Calculated properties

DFT-r2SCAN gives rhombohedral CaMgS2O8 [#148] a calculated bandgap of 6.9 eV. DFT-r2SCAN predicts that tetragonal PtZnGe [#129] has a Bader partial charge averaged over Pt sites of -0.94 e, a Bader partial charge averaged over Zn sites of 0.38 e and a Bader partial charge averaged over Ge sites of 0.57 e. DFT-r2SCAN predicts that a neutral vacancy on the Ir sublattice in orthorhombic Ir2Si [#62] (Ir-rich growth conditions, 4c site at fractional coordinates (0.02, 0.25, 0.2)) has a formation energy before relaxation of 1.21 eV and a change in total magnetization of 0.0 Bohr magnetons. DFT-r2SCAN predicts that orthorhombic Ca2Pt3Al9 [#63] has a g(EF) of 0.15 per eV per atom.